Calculated properties

ScZr₄N₄ (I4/m, tetragonal); DFT-r2SCAN; 11 component of the elastic stiffness tensor in Voigt notation: 360 GPa; 12 component of the elastic stiffness tensor in Voigt notation: 122 GPa; 13 component of the elastic stiffness tensor in Voigt notation: 110 GPa; 33 component of the elastic stiffness tensor in Voigt notation: 437 GPa; 44 component of the elastic stiffness tensor in Voigt notation: 120 GPa; 66 component of the elastic stiffness tensor in Voigt notation: 133 GPa
Co₅Pt (Cmmm, orthorhombic); DFT-r2SCAN; 44 component of the elastic stiffness tensor in Voigt notation: 146 GPa; 55 component of the elastic stiffness tensor in Voigt notation: 148 GPa; 66 component of the elastic stiffness tensor in Voigt notation: 150 GPa